Crystal	Symmetry	Case	Method	Remark	Result
Ru2SiB2	I4/mmm	-	r²SCAN	-	calculated bandgap 0.0 eV
Ta2NiB2	P4/mbm	-	r²SCAN	-	shear modulus μ 144 GPa; Young's modulus 370 GPa
HgCdSSe	R3m	-	GGA-PBEsol	-	V/N 27 Å³/atom
CuPd2O5	C2/c	-	r²SCAN+SOC	-	mL(Cu) with the spin axis along [−0.89 0 1] 0.023 Bohr magnetons; mL(Pd) with the spin axis along [−0.89 0 1] -0.006 Bohr magnetons; m_orb(Cu) for M ∥ b 0.033 Bohr magnetons; m_orb(Pd) for M ∥ b -0.001 Bohr magnetons
LiPuCl5	C2/c	-	r²SCAN+rVV10	-	magnetic polarization J 0.23 T
Y3BiSb2	P-3m1	-	r²SCAN+rVV10	-	bulk modulus K 64 GPa
ScCuSnS3	P21/m	-	GGA-PBEsol	-	me* 0.56 m_e
Mn6O7F5	Amm2	-	r²SCAN+U	-	VB effective density of states at 300 K 2.7e+20 cm^-3; VB1–VB2 splitting in the spin channel of the VBM 0.14 eV; absolute energy difference between the majority- and minority-spin VBMs 0.20 eV
TiCo6Ga	P4/mmm	-	r²SCAN	-	magnetic polarization J 0.93 T; electron spin polarisation at εF -55 %
PdGa2O3	R3m	-	r²SCAN	-	density 6.76 g/cc; ΔE vs. competing phases 331 meV atom⁻¹; cohesive energy Ec 4.46 eV atom⁻¹; Fermi-level density of states 0.15 per eV per atom
Al6Se5S	P3m1	under 0.5 GPa	r²SCAN+D3(BJ)	-	V/N 24 Å³/atom
Sr4Pt2Au	R-3m	-	r²SCAN	-	n(Pt 5d) per atom summed over filled states 9.6; occupied Pt 5d band center relative to the Fermi level -2.77 eV; n(Au 5d) per atom summed over filled states 9.9; occupied Au 5d band center relative to the Fermi level -4.84 eV
Ca3Pd2Zn2P4	P-3m1	-	HSE	-	calculated bandgap 0.0 eV
ScPt2Si2	P4/nmm	-	r²SCAN	-	unscreened plasma frequency 3.98 eV; r.m.s. Fermi speed 4.16 ×10⁵ m/s; ρλ 15.5 ×10⁻¹⁶ Ω m²; plasma frequency along the direction where it is lowest 3.78 eV; plasma frequency along the direction where it is highest 4.35 eV; resistivity scaling figure of merit ρλ for the best axis 14.0 ×10⁻¹⁶ Ω m²
Sc2MgMo	Pmmm	-	r²SCAN	-	spectral position of the reflectivity minimum 630 nm; dip reflectivity R_dip 48 %
La2Cr2C3	C2/m	-	r²SCAN	-	occupied C 2p band center relative to the Fermi level -3.32 eV
MgMnF5	P-1	-	r²SCAN+U	-	ω_max 750 1/cm; highest Γ-point LO phonon wavenumber 750 1/cm; centroid of the phonon DOS 303 1/cm; TD derived from the average phonon frequency 581 K; largest frequency gap in the phonon band structure 7 1/cm; zero-point energy (ZPE) 56.3 meV atom⁻¹
Ti2Fe	I4/mmm	(100) surface, t_film = 8.9 Å	r²SCAN	doubtful	average nearest-neighbor distance 2.538 Å; height difference between the highest and lowest nuclei in the film 7.648 Å; minimum interatomic distance 2.479 Å
ilmenite-type ZnSiO3	-	-	evGW@r²SCAN	-	calculated lowest direct bandgap 7.590 eV
HgSO4	Pmn21	-	BSE on r²SCAN	-	linear dichroism in S K-edge XAS 0.62 Mb; BSE core-exciton binding energy of the first S K-edge peak -3.0 eV
YPd4In6	I-42m	-	r²SCAN	-	reflectance (λ = 450 nm) 58 %; reflectance (λ = 550 nm) 59 %; reflectance (λ = 633 nm) 57 %; reflectance (λ = 650 nm) 57 %
Sr4Rh2Ga3	C2/m	-	r²SCAN	-	n(Rh 4d) per atom summed over filled states 8.6; occupied Rh 4d band center relative to the Fermi level -2.32 eV; n(Ga 4s) per atom summed over filled states 1.4; occupied Ga 4s band center relative to the Fermi level -6.22 eV; n(Ga 4p) per atom summed over filled states 2.6; occupied Ga 4p band center relative to the Fermi level -2.14 eV
Pb2In3SbS8	R3m	-	r²SCAN+rVV10	-	calculated direct band gap with SOC 1.76 eV
SrAsH	R3m	-0.75% (0001) biaxial strain	HSE	-	a 4.734 Å; lattice parameter c 10.27 Å; density 4.087 g/cc; average nearest-neighbor distance 1.943 Å; shortest bond length from As to its first coordination sphere 1.544 Å; longest As–X distance (X = first-shell neighbor) 1.544 Å
Ca3LaSe4	I4/mmm	-	r²SCAN+rVV10	-	N(EF) 0.25 per eV per atom
SrLa2WO7	P21/c	-	r²SCAN	-	electric field gradient Vzz at Sr 7.28 ×10²¹ V/m²; Sr-site field-gradient asymmetry parameter 0.28; modulus of the strontium nuclear quadrupole coupling e²Qq/h 53.7 MHz; highest NQR transition frequency for Sr 8.89 MHz; electric field gradient Vzz at W -9.61 ×10²¹ V/m²; W-site field-gradient asymmetry parameter 0.46
Hg2MnCl6	C2/m	-	r²SCAN+U+rVV10 shifted to the HSE06 gap	-	zero-frequency electronic refractive index 1.97; optical permittivity ε_opt 3.87; n(589 nm) 2.02; long-wavelength Δn 0.067; birefringence (λ = 589 nm) 0.072; Abbe value 24
CsTlSnCl5Br	Imm2	-	GGA-PBEsol	-	E_f -1.3 eV atom⁻¹
Ba2LaTaO6	R-3	-	r²SCAN	doubtful	me* 0.86 m_e
Ba2Al2Ge3	C2/m	-	r²SCAN	-	average interband ε₂ between 800 and 2500 nm 9.7
Pt5Ag	P-3m1	-	r²SCAN	-	V/N 16 Å³/atom
MgCoZn	Imma	double counting: fixed, bands: pbesol, kelvin: 600	PBEsol+DMFT at 600 K with a fixed double counting	-	smaller of the magnetic-ion shares of the valence and conduction band edge states in DMFT, taken as 0 when no gap exists or a wide band sets it 0.00 %